Calculated properties

[r2SCAN with HSE06 band edges] film of HfGe on Ge(110): electron Schottky barrier = 0.64 eV, hole Schottky barrier = 0.02 eV
[DFT-PBEsol] Y2C electride (space group R-3m): electronic DOS in a window of about ±0.4 eV centered on the Fermi energy = 0.819 states/eV per atom
[BLYP] NH6AsO4 (space group I-42d): optical dielectric constant = 2.47
[DFT-r2SCAN] NiFeLa (space group Imma, orthorhombic): C44 = 35.6 GPa, C55 = 15.7 GPa, C66 = 18.8 GPa
[GFN1-xTB (tight binding)] AlB3As4 (space group R3m, rhombohedral): electronic DOS in a window of about ±0.2 eV centered on the Fermi energy = 0.045 states/eV per atom
[r2SCAN+rVV10] KAuZrTe2Se (space group P21/m): distance to the convex hull = 24 meV/atom, cohesive energy Ec = 4.08 eV per atom, mass density = 6.35 g cm⁻³, formation enthalpy with spin-orbit coupling = -1.005 eV per atom
[r2SCAN with HSE06 band edges] LiAuF4 (space group C2/c), interstitial Cu: double donor level (2+/1+) above Ev = 1.25 eV, double donor level (2+/1+) below Ec = 3.08 eV, donor level (1+/0) above Ev = 2.71 eV, donor level (1+/0) below Ec = 1.62 eV, acceptor level (0/1-) above Ev = 3.23 eV, acceptor level (0/1-) below Ec = 1.10 eV
[r2SCAN+U] VSrO3 (space group Cmcm, orthorhombic): average Sr Bader charge = 1.65 e, average V Bader charge = 2.11 e, average O Bader charge = -1.25 e
[DFT-r2SCAN] InAs3O9 (space group Cc, monoclinic) (remark: signs depend on the cell's orientation): 53 component of the linear electro-optic tensor r = 0.23 pm/V, 21 component of the linear electro-optic tensor r = -0.22 pm/V, 62 component of the linear electro-optic tensor r = 0.20 pm/V, 31 component of the linear electro-optic tensor r = 0.19 pm/V
[optB86b-vdW] BiPb2 (space group P-3m1, trigonal): V/N = 30.8 Å3/atom
[r2SCAN+U] FeCdAgF6 (space group P42nm, tetragonal): hole effective mass mh* in the (001) plane = 3.7 m_0
[r2SCAN+rVV10 with HSE06 band edges] I-42d ZnSnP2(100) on F-43m GaP(100), fit 2 (remark: not checked against measurements): valence band lineup (ZnSnP2 measured from GaP) = 0.12 eV, conduction band lineup (ZnSnP2 measured from GaP) = -0.38 eV
[DFT-HSE06] Bi3AcS6 (space group P21/m, monoclinic), Mg_Ac defect: transition level (1+/1-) above Ev = 0.83 eV, transition level (1+/1-) below Ec = 1.21 eV
[DFT-HSE06] α-SnSe, Se_i defect (remark: further charges may be stable): transition level (0/2-) above Ev = 1.02 eV, transition level (0/2-) below Ec = 0.02 eV
[DFT-r2SCAN] NiPdSn4 (space group P4/mmm): magnitude of e²qQ/h at the Pd site = 11.3 MHz, highest-frequency Pd NQR line = 3.38 MHz, electric field gradient Vzz at Sn = -1.51 ×10²¹ V/m², η of the EFG at Sn = 0.93
[DFT-r2SCAN] Sn2LiNa3O6 (space group C2/m, monoclinic): electron density-of-states effective mass = 0.37 m_0, CB effective density of states at 300 K = 5.6e+18 cm⁻³, energy of the next conduction band above the lowest one = 3.57 eV, valence-band hole effective mass = 6.4 m_0, hole DOS mass mdh = 14 m_0, effective density of states for holes at T = 300 K = 1.3e+21 cm⁻³
[DFT-r2SCAN] Ca3Zr2O7 (space group Cmc21): V/N = 13.5 Å3/atom
[OFR2] AlZr3S (space group Cmcm, orthorhombic): calculated electronic band gap = 0.00 eV
[r2SCAN+rVV10 with HSE06 band edges] Al2Ag2Te3Se (space group C2, monoclinic), H_i defect, Δμ at the growth limit of lowest defect ΔHf: formation energy in the +1 charge state with the Fermi level at the valence band maximum = 0.97 eV, formation energy in the -1 charge state with the Fermi level at the valence band maximum = 2.59 eV
[DFT-r2SCAN] Ga5ZnY2 (space group I4mm, tetragonal): mass density = 6.48 g cm⁻³
[r2SCAN+rVV10] ZrY2Rb3S6 (space group C2/m, monoclinic): ε1 at 633 nm = 4.7, ε″(633 nm) = 0.48
[HSE06 with spin–orbit coupling] In3Cs2 (space group I4/mmm, tetragonal), holes: thermopower S with 1e+18 carriers/cm³ at 600 K = -146 μV K⁻¹, thermopower S with 1e+19 carriers/cm³ at 600 K = -52 μV K⁻¹, thermopower S with 1e+20 carriers/cm³ at 600 K = 153 μV K⁻¹, thermopower S with 1e+21 carriers/cm³ at 600 K = 52 μV K⁻¹
[r2SCAN+rVV10] hexagonal Sc5Ge3(10-10) deposited on cubic Co3O4(110) (remark: this method failed a lab check: work of separation): work of separation = 4.23 J/m2
[r2SCAN+rVV10] Tl2RbGeS3 (space group C2/m, monoclinic): electron density-of-states effective mass = 1.1 m_0, CB effective density of states at 300 K = 2.8e+19 cm⁻³, energy of the next conduction band above the lowest one = 0.41 eV, valence-band hole effective mass = 1.6 m_0, hole DOS mass mdh = 3.7 m_0, effective density of states for holes at T = 300 K = 1.8e+20 cm⁻³